crystal; space group; theory; result
Tl7Mn2F11; Amm2; r2SCAN+U; "cell volume V 757.6 Å³; number of formula units Z 2"
SiGe; Imm2; DFT (PBE); unit cell volume (8 atoms) 185.6 Å³
orthorhombic Al4O3; Pmc2_1, orthorhombic; r2SCAN+rVV10; unit cell volume (Z = 6) 495.6 Å³
cubic InTe (indium monotelluride); Fm-3m, cubic; HSE06 hybrid DFT; "unit-cell volume 240.5 Å³; number of atoms in the cell 8"